AuBiAs (P2_13)
functional: r²SCAN
unit cell volume: 288.6 Å³
number of formula units Z: 4

Ta3Nb5P8 (P3m1)
functional: r²SCAN
unit cell volume (16 atoms): 254.8 Å³
volume per atom: 15.92 Å³

ferroelectric LiNbO3
functional: vdW-DF-cx
unit cell volume (hexagonal axes, Z = 6): 320.8 Å³

Sn5F12 (P2_1/c)
functional: r²SCAN
unit cell volume: 567.8 Å³
number of atoms in the cell: 34

Ti2W2Co2NiPt (Cmmm)
functional: GGA-PBEsol
unit cell volume (Z = 2): 211.8 Å³
volume per atom: 13.24 Å³

Ca2PbI6 (R-3)
functional: r2SCAN+rVV10
unit cell volume (hexagonal axes, 27 atoms): 1107 Å³

LaCu3As2 (P-3m1)
functional: GGA-PBEsol
unit cell volume (Z = 1): 101.1 Å³

CGe3 (P-4m2)
functional: WC
unit cell volume: 67.98 Å³
number of formula units Z: 1

NbRu5Si4 (P4/mmm)
functional: r²SCAN
unit cell volume (Z = 1): 130.2 Å³

alpha-CsCl
functional: LDA
unit cell volume (Z = 1): 62.23 Å³

Au8Zn2Ga (C2/m)
functional: r²SCAN
unit cell volume (22 atoms): 373.2 Å³
volume per atom: 16.96 Å³

PbS (Cmcm)
functional: vdW-DF2
unit cell volume: 241.8 Å³
number of formula units Z: 4

Sr2TiNbSe6 (P4/mmm)
functional: GGA-PBE
unit cell volume (10 atoms): 260.8 Å³

YAgS2 (C2/m)
functional: GGA-PBEsol
unit cell volume (16 atoms): 355.8 Å³

BaCa (R-3m)
functional: GGA-PBEsol
unit cell volume (hexagonal axes): 290.3 Å³
number of formula units Z: 3
volume per atom: 48.38 Å³

CaFe2O4 (C2/c)
functional: r2SCAN+U
unit cell volume: 343.0 Å³
number of formula units Z: 4
volume per atom: 12.25 Å³